According to PET-OMat-S (machine-learned potential), YCoSi in P4/nmm has a unit cell volume (6 atoms) of 104.4 Å³ and a volume per atom of 17.39 Å³.
According to DFT-r2SCAN, Sc$_3$Rh$_4$Al in R$\bar{3}$m has a unit cell volume (hexagonal axes) of 375.8 Å³ and a number of formula units Z of 3.